Simulation summary

| Formula | Space group | System | Method | Result |
|---|---|---|---|---|
| BaCaSi | #62 | - | r2SCAN | band center of the strongest IR absorption 198 1/cm; maximum IR mode intensity 582 km/mol; total infrared absorption intensity 2228 km/mol; ω_LO,max 254 1/cm |
| LiCuPdF6 | Pc | - | r2SCAN+U | magnetic moment per atom 0.00 μB/atom |
| CrTi2HfC2N2 | #8 | 2 + 2 superlattice | HSE06 | largest local spin magnetic moment μ_spin 2.615 Bohr magnetons |
| ZnTi4N2S | #187 | - | r2SCAN | shear modulus 111 GPa; modulus of elasticity 271 GPa; negative ratio of transverse to axial strain 0.23; mass per unit volume 5.24 g/cm^3; bulk modulus B 165 GPa; universal anisotropy index A^U 0.02 |